Calculated properties

## triclinic Sr2Bi3V3O14 in P-1, no. 2
r2SCAN results
atomic volume: 15 Å^3/atom

## monoclinic MnRh2TeO8 in P2/m, no. 10
r2SCAN+U results
density of states at the Fermi energy including spin-orbit interaction: 0.33 per eV per atom